Crystal, Space group, Case, Theory, Remark, Result, experiment
MgCr2Nb2S8, "Imm2, orthorhombic", (001) facet, DFT-r2SCAN, may be polar, surface energy σ 0.4 J/m2, -
ordered Mg0.5Zn0.5Se, "Pmn2_1, orthorhombic", Zn vacancy defect (Vac_{Zn}), r2SCAN+rVV10 with HSE06 band edges, -, number of unpaired electrons in the +2 charge state 0.00; number of unpaired electrons in the -1 charge state 1; number of unpaired electrons in the -2 charge state 0.00, -
bismuth sulfate, "C2/c, monoclinic", -, DFT-HSE06, -, computed E_gap 5.6 eV, -
Co3Ni4, "R3, rhombohedral", "+1.5% shear, axes [1-100] and [0001]", OFR2, -, density of states N(E) averaged over approximately EF ± 0.2 eV 1.074 states/eV per atom; spin polarisation near the Fermi level -72.15 %; maximum atom-resolved spin moment 1.701 μ_B, -
Fm-3m PbS(111) on R-3m Sb2Te2Se(0001), -, -, r2SCAN+rVV10, -, interfacial work of separation 0.29 J/m2; shortest film–substrate distance 3.61 Å; potential step due to the interface dipole -0.09 eV, -
HfNbCu, "P4/nmm, tetragonal", -, DFT-r2SCAN, -, average volume per atom 17 A^3/atom, -
La3Te4, "I-43d, cubic", "(110) facet, terminated by a half layer of Te, with La beneath", r2SCAN+rVV10, -, work function 3.6 eV, -
YAlTe2, "Pm, monoclinic", absolute temperature 300 K, r2SCAN+rVV10, -, median free path ℓ of the phonons that carry heat 21 nm; median group velocity of heat-carrying phonons 2.2 km s⁻¹; thermal-conductivity-weighted median phonon lifetime 9.6 ps, -
Sc2Zr3TaN6, "C2/m, monoclinic", -, DFT-r2SCAN, -, Bader partial charge averaged over Sc sites 1.79 e; Bader partial charge averaged over Zr sites 1.98 e; Bader partial charge averaged over Ta sites 2.09 e; Bader partial charge averaged over N sites -1.94 e, -
YAgO2, P63/mmc, at 300 K, DFT-r2SCAN, -, phonon thermal conductivity (κph) 19 W/m-K; phonon thermal conductivity of the isotopically pure crystal 19 W/m-K; polycrystalline lattice thermal conductivity (100 nm grain size) 10 W/m-K; phonon thermal diffusivity Dph 9.2 mm²/s; CV 2.09 MJ/(m³ K); anharmonic phonon line width in % of frequency (heat-capacity-weighted average) 1.5, -
ordered ZnSe0.5S0.5, "P-4m2, tetragonal", antisite S on the Zn sublattice (S_{Zn}), DFT-HSE06, -, (1+/0) donor level above the valence band 0.41 eV; (1+/0) donor level below the conduction band 2.35 eV; (0/1-) acceptor level above the valence band 1.79 eV; (0/1-) acceptor level below the conduction band 0.97 eV; (1-/2-) double acceptor level above the valence band 1.79 eV; (1-/2-) double acceptor level below the conduction band 0.96 eV, -
cobalt antimony sulfide, "P2_13, cubic", -, DFT-r2SCAN, -, rigidity modulus 93.0 GPa; Young's modulus of elasticity 221 GPa; transverse contraction ratio 0.19; crystal density 7.12 g/cc; B 119 GPa; universal anisotropy 0.12, "density = 7.08 g/cm³ (ullmannite type, high-pressure modification, 298 K, X-ray density)"